Compound & Symmetry & System & Theory & Electronic DOS in a window of about ±0.4 eV centered on the Fermi energy [states/eV per atom] \\
\hline
Hf2Zr2NbS10 & P3m1 & +1% biaxial strain in the (0001) plane & LDA & 0.220 \\